Simulation summary

compound  space group  method  density [g/cm³]  energy above competing phases [meV/atom]  cohesive energy [eV/atom]
monoclinic Sr<sub>2</sub>GeTe<sub>2</sub>S<sub>2</sub>  P2<sub>1</sub>/m  r2SCAN+rVV10  4.69  17  4.16